Calculated properties

MACE-MPA-0 (machine-learned potential) gives GaAl2C [P63/mmc] a volume of the conventional unit cell of 109.4 Å³ and a number of atoms in the cell of 8.